Simulation summary

monoclinic CoRh₂Se₄ (C2/m, monoclinic); r2SCAN meta-GGA; mean Bader basin volume (Co): 11.1 Å³; mean Bader basin volume (Rh): 15.4 Å³; mean Bader basin volume (Se): 22.1 Å³
monoclinic CuNiZn₂Ge (P2/m, monoclinic), superlattice with 1/1 periodicity; HSE06 hybrid DFT; formation energy: -0.1 eV/atom